Computed values

Task: estimate the r²SCAN + spin-orbit coupling result for Ni$_{2}$PdCu$_{6}$ [P-6m2, hexagonal].
Answer: orbital moments (spins along a, Ni) 0.032 μB

Task: estimate the r²SCAN + spin-orbit coupling result for Mn$_{2}$CoRh$_{9}$ [P4/mmm, tetragonal].
Answer: orbital moments (spins along c, Co) 0.085 μB and orbital moments (spins along a, Co) 0.079 μB

Q: What does r²SCAN + spin-orbit coupling give for Mn2FeNi [P4mm]?
A: The orbital moments (spins along c, Ni) is 0.051 μB and the orbital moments (spins along a, Ni) is 0.045 μB.

Task: estimate the r²SCAN + spin-orbit coupling result for Tl3Bi2CrSe6 [C2/m].
Answer: orbital moments (spins along b, Bi) -0.004 μB and orbital moments (spins along b, Cr) -0.023 μB

Task: estimate the r²SCAN + spin-orbit coupling result for Rb$_{2}$TcI$_{2}$Br$_{4}$ [C2/m, monoclinic].
Answer: orbital moments (spins along [−0.06 0 1], Br) 0.003 μB and orbital moments (spins along b, Br) 0.003 μB

Task: estimate the r²SCAN + spin-orbit coupling result for Co$_{2}$Ni$_{9}$Ga [P4/mmm, tetragonal].
Answer: orbital moments (spins along c, Co) 0.081 μB and orbital moments (spins along a, Co) 0.084 μB

Task: estimate the r²SCAN + spin-orbit coupling result for V$_{3}$Fe$_{4}$ [R-3, rhombohedral].
Answer: orbital moments (spins along c, V) -0.025 μB and orbital moments (spins along a, V) -0.025 μB

Task: estimate the r²SCAN + spin-orbit coupling result for CrB2O4 [C2/c].
Answer: orbital moments (spins along [0.48 0 1], Cr) -0.027 μB and orbital moments (spins along b, Cr) -0.027 μB

Q: What does r²SCAN + spin-orbit coupling give for Sc$_{8}$CoPt$_{2}$ [C2/m, monoclinic]?
A: The orbital moments (spins along b, Co) is 0.042 μB.

Q: What does r²SCAN + spin-orbit coupling give for ScCoH3 [Cmcm]?
A: The orbital moments (spins along [1 0 0], Co) is 0.027 μB and the orbital moments (spins along c, Co) is 0.036 μB.

Q: What does r²SCAN + spin-orbit coupling give for MoCr$_{3}$Ga$_{2}$C$_{2}$ [P3m1, trigonal]?
A: The orbital moments (spins along c, Mo) is -0.005 μB and the orbital moments (spins along a, Mo) is -0.001 μB.

Q: What does r²SCAN + spin-orbit coupling give for TaFe$_{5}$ [F-43m, cubic]?
A: The orbital moments (spins along a, Ta) is -0.034 μB.

Q: What does r²SCAN + spin-orbit coupling give for Hf$_{3}$Co$_{6}$Si$_{2}$ [Im-3m, cubic]?
A: The orbital moments (spins along a, Hf) is -0.016 μB and the orbital moments (spins along a, Co) is 0.053 μB.

Q: What does r²SCAN + spin-orbit coupling give for VCr$_{3}$As$_{4}$ [P2/m, monoclinic]?
A: The orbital moments (spins along b, V) is -0.026 μB.

Q: What does r²SCAN + spin-orbit coupling give for ZrNbNi$_{2}$Ge$_{4}$ [P4mm, tetragonal]?
A: The orbital moments (spins along c, Zr) is 0.000 μB, the orbital moments (spins along c, Ni) is 0.037 μB, the orbital moments (spins along a, Zr) is -0.003 μB, the orbital moments (spins along a, Nb) is -0.002 μB and the orbital moments (spins along a, Ni) is 0.025 μB.

Task: estimate the r²SCAN + spin-orbit coupling result for MnCr$_{2}$Te$_{4}$ [Fd-3m, cubic].
Answer: orbital moments (spins along a, Mn) 0.027 μB, orbital moments (spins along a, Cr) 0.015 μB and orbital moments (spins along a, Te) 0.012 μB

Task: estimate the r²SCAN + spin-orbit coupling result for Zr$_{6}$Co$_{23}$ [Fm-3m, cubic].
Answer: orbital moments (spins along a, Zr) -0.014 μB